crystal & space group & theory & result \\
\hline
tetragonal Ca$_{2}$CuIn$_{8}$ & P4/mmm & r²SCAN & energy above hull 30 meV/atom; cohesive energy 2.79 eV/atom; states at Fermi level 0.40 per eV per atom; unenhanced Sommerfeld coefficient 10.4 mJ/(mol K²); density 6.60 g/cm³ \\
La3SnN & P63/mmc & r2SCAN+rVV10 & energy above hull 35 meV/atom; cohesive energy 5.34 eV/atom; states at Fermi level 0.62 per eV per atom; unenhanced Sommerfeld coefficient 7.30 mJ/(mol K²); density 6.88 g/cm³; formation energy with spin-orbit coupling -1.151 eV/atom \\
tetragonal SrMg$_{3}$Ir & P4/nmm & r²SCAN & energy above hull 39 meV/atom; cohesive energy 3.06 eV/atom; states at Fermi level 0.47 per eV per atom; unenhanced Sommerfeld coefficient 5.55 mJ/(mol K²); density 4.54 g/cm³; formation energy with spin-orbit coupling -0.239 eV/atom \\
Sc6NbAl5 & Immm & r²SCAN & energy above hull 27 meV/atom; cohesive energy 4.44 eV/atom; states at Fermi level 0.58 per eV per atom; unenhanced Sommerfeld coefficient 16.3 mJ/(mol K²); density 3.51 g/cm³ \\
SrAg9Zn3 & C2/m & r²SCAN & energy above hull 0.0 meV/atom; cohesive energy 2.59 eV/atom; states at Fermi level 0.31 per eV per atom; unenhanced Sommerfeld coefficient 9.5 mJ/(mol K²); density 8.80 g/cm³ \\
monoclinic ScZr$_{3}$Mn$_{8}$ & Cm & r²SCAN & energy above hull 27 meV/atom; cohesive energy 4.05 eV/atom; states at Fermi level 0.71 per eV per atom; unenhanced Sommerfeld coefficient 20.2 mJ/(mol K²); density 6.29 g/cm³ \\
YSc2Mg9 & R-3m & r²SCAN & energy above hull 56 meV/atom; cohesive energy 2.30 eV/atom; states at Fermi level 0.77 per eV per atom; unenhanced Sommerfeld coefficient 21.7 mJ/(mol K²); density 2.28 g/cm³ \\
Ba8La & I4/mmm & r²SCAN & energy above hull 54 meV/atom; cohesive energy 2.19 eV/atom; states at Fermi level 0.85 per eV per atom; unenhanced Sommerfeld coefficient 18.00 mJ/(mol K²); density 3.64 g/cm³ \\